We ran HSE06+BSE on CuC2N3 [Cmcm] (+2.4% shear strain between [001] and [100]) and found that its median optical transition energy is 5.225 eV. When Li₃VS₃Se [R3m] is calculated with TASK, the median optical transition energy is 5.315 eV. We ran MS1 on scheelite-type LuVO₄ (+3% uniaxial deformation along [110]) and found that its median optical transition energy is 6.752 eV. When Zr₂PtS₆ [P-31m] (+2% biaxial strain in (0001), no Poisson relaxation) is calculated with r2SCAN+D3(BJ), the median optical transition energy is 3.781 eV, the E_strain is 7.248 meV atom⁻¹ and the mean in-plane normal stress in the tension-positive convention is 2.658 GPa. We ran B1WC on ScInN₂ [Cmmm] (m/n superlattice, m = 1, n = 1) and found that its median optical transition energy is 6.751 eV. We ran DFT-PBEsol on AgH₂OCl [Pmma] (ε_biax = -1% in the (001) plane) and found that its median optical transition energy is 8.208 eV, its E_strain is 0.352 meV atom⁻¹ and its mean in-plane normal stress in the tension-positive convention is -0.325 GPa.